DFT results

DFT (r2SCAN) run on CuCrZrS₄ (Cm), at 300 K finished: phononic part of the thermal conductivity = 3.4 W/m·K, lattice thermal conductivity κ_pure of isotopically pure material = 3.4 W/m·K, lattice thermal conductivity at a grain size of 100 nm = 2.1 W/m·K, lattice thermal diffusivity (D_lat) = 1.8 mm²/s, isochoric heat capacity per unit volume = 1.89 MJ/(m³ K), heat-capacity-weighted relative anharmonic linewidth (% of phonon frequency) = 3.7
r²SCAN+rVV10 run on AgCd₂InSe₄ (I4̄2m), at 300 K finished: lattice thermal conductivity (κl) along [100] = 1.4 W/m·K, lattice thermal conductivity κl in the b direction = 1.4 W/m·K, lattice thermal conductivity κl in the c direction = 1.5 W/m·K
r²SCAN+rVV10 run on K2PtCl6-type cesium hexachlorotechnetate, at 300 K finished: phononic part of the thermal conductivity = 0.93 W/m·K, lattice thermal conductivity κ_pure of isotopically pure material = 0.94 W/m·K, lattice thermal conductivity at a grain size of 100 nm = 0.75 W/m·K, lattice thermal diffusivity (D_lat) = 0.70 mm²/s, isochoric heat capacity per unit volume = 1.34 MJ/(m³ K), heat-capacity-weighted relative anharmonic linewidth (% of phonon frequency) = 4.6
r²SCAN+U run on La₂CoCrO₆ (P2₁/c), at 600 K finished: phononic part of the thermal conductivity = 2.9 W/m·K, lattice thermal conductivity κ_pure of isotopically pure material = 2.9 W/m·K, lattice thermal conductivity at a grain size of 100 nm = 2.4 W/m·K, lattice thermal diffusivity (D_lat) = 0.84 mm²/s, isochoric heat capacity per unit volume = 3.38 MJ/(m³ K), heat-capacity-weighted relative anharmonic linewidth (% of phonon frequency) = 4.7
DFT (r2SCAN) run on Ag₂CdO₄ (I4₁/a), at 300 K finished: lattice thermal conductivity (κl) along [100] = 6.6 W/m·K, lattice thermal conductivity κl in the b direction = 6.6 W/m·K, lattice thermal conductivity κl in the c direction = 6.2 W/m·K
DFT (r2SCAN) run on Cu₂CdO₄ (I4₁/a), at 600 K finished: phononic part of the thermal conductivity = 4.5 W/m·K, lattice thermal conductivity κ_pure of isotopically pure material = 4.5 W/m·K, lattice thermal conductivity at a grain size of 100 nm = 3.5 W/m·K, lattice thermal diffusivity (D_lat) = 1.2 mm²/s, isochoric heat capacity per unit volume = 3.60 MJ/(m³ K), heat-capacity-weighted relative anharmonic linewidth (% of phonon frequency) = 3.2
DFT (r2SCAN) run on gamma-calcium sulphate (P6₄22), at 300 K finished: phononic part of the thermal conductivity = 2.6 W/m·K, lattice thermal conductivity κ_pure of isotopically pure material = 2.6 W/m·K, lattice thermal conductivity at a grain size of 100 nm = 2.1 W/m·K, lattice thermal diffusivity (D_lat) = 1.4 mm²/s, isochoric heat capacity per unit volume = 1.85 MJ/(m³ K); vs measured: CaSO4 (anhydrite, Cmcm): thermal conductivity 5.61 W/(m K) (polycrystal, 293 K, natural aggregate, density 2.91 g/cm3, mean of 3)
DFT (r2SCAN) run on La₂O₂Se (lanthanum oxyselenide) (P6₃/mmc), at 600 K finished: lattice thermal conductivity (κl) along [100] = 4.7 W/m·K, lattice thermal conductivity κl in the b direction = 4.7 W/m·K, lattice thermal conductivity κl in the c direction = 3.3 W/m·K
DFT (r2SCAN) run on Mg₂ZnS₃ (Cc), at 300 K finished: phononic part of the thermal conductivity = 13 W/m·K, lattice thermal conductivity κ_pure of isotopically pure material = 13 W/m·K, lattice thermal conductivity at a grain size of 100 nm = 6.3 W/m·K, lattice thermal diffusivity (D_lat) = 7.6 mm²/s, isochoric heat capacity per unit volume = 1.69 MJ/(m³ K), heat-capacity-weighted relative anharmonic linewidth (% of phonon frequency) = 0.87
DFT (r2SCAN) run on Sr2BiIn3O8 (R3m), at 300 K finished: phononic part of the thermal conductivity = 4.3 W/m·K, lattice thermal conductivity κ_pure of isotopically pure material = 4.3 W/m·K, lattice thermal conductivity at a grain size of 100 nm = 2.7 W/m·K, lattice thermal diffusivity (D_lat) = 2.0 mm²/s, isochoric heat capacity per unit volume = 2.17 MJ/(m³ K), heat-capacity-weighted relative anharmonic linewidth (% of phonon frequency) = 2.6
r²SCAN+rVV10 run on Ba4OCl6 (P63mc), at 300 K finished: phononic part of the thermal conductivity = 0.95 W/m·K, lattice thermal conductivity κ_pure of isotopically pure material = 0.95 W/m·K, lattice thermal conductivity at a grain size of 100 nm = 0.75 W/m·K, lattice thermal diffusivity (D_lat) = 0.70 mm²/s, isochoric heat capacity per unit volume = 1.35 MJ/(m³ K), heat-capacity-weighted relative anharmonic linewidth (% of phonon frequency) = 3.2
r²SCAN+U run on CrSnVO₆ (P4₂nm), at 600 K finished: phononic part of the thermal conductivity = 4.1 W/m·K, lattice thermal conductivity κ_pure of isotopically pure material = 4.1 W/m·K, lattice thermal conductivity at a grain size of 100 nm = 3.4 W/m·K, lattice thermal diffusivity (D_lat) = 1.1 mm²/s, isochoric heat capacity per unit volume = 3.61 MJ/(m³ K), heat-capacity-weighted relative anharmonic linewidth (% of phonon frequency) = 5.5
r²SCAN+U run on Sr₂BiFeO₆ (P2₁/c), at 300 K finished: lattice thermal conductivity (κl) along [100] = 3.0 W/m·K, lattice thermal conductivity κl in the b direction = 2.9 W/m·K, lattice thermal conductivity κl in the c direction = 3.1 W/m·K
DFT (r2SCAN) run on johachidolite CaAlB₃O₇, at 600 K finished: phononic part of the thermal conductivity = 5.6 W/m·K, lattice thermal conductivity κ_pure of isotopically pure material = 5.6 W/m·K, lattice thermal conductivity at a grain size of 100 nm = 4.8 W/m·K, lattice thermal diffusivity (D_lat) = 1.4 mm²/s, isochoric heat capacity per unit volume = 4.01 MJ/(m³ K), heat-capacity-weighted relative anharmonic linewidth (% of phonon frequency) = 3.2
DFT (r2SCAN) run on Cu₂In₂TeS₃ (C2), at 300 K finished: phononic part of the thermal conductivity = 6.3 W/m·K, lattice thermal conductivity κ_pure of isotopically pure material = 6.3 W/m·K, lattice thermal conductivity at a grain size of 100 nm = 2.7 W/m·K, lattice thermal diffusivity (D_lat) = 3.8 mm²/s, isochoric heat capacity per unit volume = 1.66 MJ/(m³ K), heat-capacity-weighted relative anharmonic linewidth (% of phonon frequency) = 2.4
DFT (r2SCAN) run on β-BaMo₂TeO₉, at 300 K finished: lattice thermal conductivity (κl) along [100] = 1.1 W/m·K, lattice thermal conductivity κl in the b direction = 1.1 W/m·K, lattice thermal conductivity κl in the c direction = 0.87 W/m·K
r²SCAN+U+rVV10 run on Cr₂O₅ (dichromium pentoxide) (Pmmn), at 600 K finished: lattice thermal conductivity (κl) along [100] = 3.9 W/m·K
DFT (r2SCAN) run on rhombohedral Lu₆UO₁₂, at 600 K finished: lattice thermal conductivity (κl) along [100] = 2.4 W/m·K, lattice thermal conductivity κl in the b direction = 2.4 W/m·K, lattice thermal conductivity κl in the c direction = 3.2 W/m·K
r²SCAN+U run on PtCrSbO₆ (P4₂nm), at 300 K finished: phononic part of the thermal conductivity = 35 W/m·K, lattice thermal conductivity κ_pure of isotopically pure material = 35 W/m·K, lattice thermal conductivity at a grain size of 100 nm = 16 W/m·K, lattice thermal diffusivity (D_lat) = 13 mm²/s, isochoric heat capacity per unit volume = 2.70 MJ/(m³ K), heat-capacity-weighted relative anharmonic linewidth (% of phonon frequency) = 0.51
DFT (r2SCAN) run on Zn2SeS (R3m), at 600 K finished: lattice thermal conductivity (κl) along [100] = 7.8 W/m·K, lattice thermal conductivity κl in the b direction = 7.8 W/m·K, lattice thermal conductivity κl in the c direction = 7.5 W/m·K
DFT (r2SCAN) run on La15GdO24 (C2), at 600 K finished: lattice thermal conductivity (κl) along [100] = 3.1 W/m·K, lattice thermal conductivity κl in the b direction = 3.2 W/m·K, lattice thermal conductivity κl in the c direction = 3.2 W/m·K
DFT (r2SCAN) run on Cu₂InGaO₄ (P3̄m1), at 600 K finished: phononic part of the thermal conductivity = 6.2 W/m·K, lattice thermal conductivity κ_pure of isotopically pure material = 6.2 W/m·K, lattice thermal conductivity at a grain size of 100 nm = 4.3 W/m·K, lattice thermal diffusivity (D_lat) = 2.0 mm²/s, isochoric heat capacity per unit volume = 3.16 MJ/(m³ K), heat-capacity-weighted relative anharmonic linewidth (% of phonon frequency) = 5.0
r²SCAN+rVV10 run on Sr₅CaSe₆ (C2/m), at 600 K finished: phononic part of the thermal conductivity = 4.1 W/m·K, lattice thermal conductivity κ_pure of isotopically pure material = 4.2 W/m·K, lattice thermal conductivity at a grain size of 100 nm = 3.1 W/m·K, lattice thermal diffusivity (D_lat) = 3.0 mm²/s, isochoric heat capacity per unit volume = 1.39 MJ/(m³ K), heat-capacity-weighted relative anharmonic linewidth (% of phonon frequency) = 2.0
r²SCAN+rVV10 run on TiSb₃S₈ (R3̄m), at 300 K (remark: metallic, and in good metals electrons carry most of the heat; the lattice part leaves out scattering by electrons, so may be too high) finished: phononic part of the thermal conductivity = 5.4 W/m·K, lattice thermal conductivity κ_pure of isotopically pure material = 5.4 W/m·K, lattice thermal conductivity at a grain size of 100 nm = 3.1 W/m·K, lattice thermal diffusivity (D_lat) = 3.2 mm²/s, isochoric heat capacity per unit volume = 1.67 MJ/(m³ K), heat-capacity-weighted relative anharmonic linewidth (% of phonon frequency) = 3.1
r²SCAN+U run on LiMnFeO₄ (Imma), at 600 K finished: phononic part of the thermal conductivity = 8.5 W/m·K, lattice thermal conductivity κ_pure of isotopically pure material = 8.5 W/m·K, lattice thermal conductivity at a grain size of 100 nm = 5.7 W/m·K, lattice thermal diffusivity (D_lat) = 2.2 mm²/s, isochoric heat capacity per unit volume = 3.76 MJ/(m³ K), heat-capacity-weighted relative anharmonic linewidth (% of phonon frequency) = 2.8
DFT (r2SCAN) run on LaZn₃As₃ (Pnma), at 300 K finished: phononic part of the thermal conductivity = 1.8 W/m·K, lattice thermal conductivity κ_pure of isotopically pure material = 1.9 W/m·K, lattice thermal conductivity at a grain size of 100 nm = 1.3 W/m·K, lattice thermal diffusivity (D_lat) = 0.99 mm²/s, isochoric heat capacity per unit volume = 1.86 MJ/(m³ K), heat-capacity-weighted relative anharmonic linewidth (% of phonon frequency) = 2.7
DFT (r2SCAN) run on kyawthuite (bismuth antimonate), at 600 K finished: phononic part of the thermal conductivity = 3.8 W/m·K, lattice thermal conductivity κ_pure of isotopically pure material = 3.8 W/m·K, lattice thermal conductivity at a grain size of 100 nm = 3.0 W/m·K, lattice thermal diffusivity (D_lat) = 1.3 mm²/s, isochoric heat capacity per unit volume = 2.92 MJ/(m³ K), heat-capacity-weighted relative anharmonic linewidth (% of phonon frequency) = 3.3
DFT (r2SCAN) run on La₃ScO₆ (R3̄), at 600 K finished: lattice thermal conductivity (κl) along [100] = 2.9 W/m·K, lattice thermal conductivity κl in the b direction = 2.9 W/m·K, lattice thermal conductivity κl in the c direction = 2.6 W/m·K
DFT (r2SCAN) run on c-boron arsenide, at 600 K finished: phononic part of the thermal conductivity = 420 W/m·K, lattice thermal conductivity κ_pure of isotopically pure material = 440 W/m·K, lattice thermal conductivity at a grain size of 100 nm = 93 W/m·K, lattice thermal diffusivity (D_lat) = 150 mm²/s, isochoric heat capacity per unit volume = 2.71 MJ/(m³ K), heat-capacity-weighted relative anharmonic linewidth (% of phonon frequency) = 0.12
DFT (r2SCAN) run on Sr₂InOsO₆ (P2₁/c), at 300 K finished: phononic part of the thermal conductivity = 4.1 W/m·K, lattice thermal conductivity κ_pure of isotopically pure material = 4.1 W/m·K, lattice thermal conductivity at a grain size of 100 nm = 3.0 W/m·K, lattice thermal diffusivity (D_lat) = 1.6 mm²/s, isochoric heat capacity per unit volume = 2.57 MJ/(m³ K), heat-capacity-weighted relative anharmonic linewidth (% of phonon frequency) = 2.8
DFT (r2SCAN) run on ZnAlPSe (R3m), at 600 K finished: phononic part of the thermal conductivity = 11 W/m·K, lattice thermal conductivity κ_pure of isotopically pure material = 11 W/m·K, lattice thermal conductivity at a grain size of 100 nm = 6.4 W/m·K, lattice thermal diffusivity (D_lat) = 5.8 mm²/s, isochoric heat capacity per unit volume = 1.87 MJ/(m³ K), heat-capacity-weighted relative anharmonic linewidth (% of phonon frequency) = 1.9
DFT (r2SCAN) run on Rb₂Sn(IO₃)₆ (R3̄), at 600 K finished: phononic part of the thermal conductivity = 0.87 W/m·K, lattice thermal conductivity κ_pure of isotopically pure material = 0.87 W/m·K, lattice thermal conductivity at a grain size of 100 nm = 0.82 W/m·K, lattice thermal diffusivity (D_lat) = 0.37 mm²/s, isochoric heat capacity per unit volume = 2.34 MJ/(m³ K), heat-capacity-weighted relative anharmonic linewidth (% of phonon frequency) = 6.6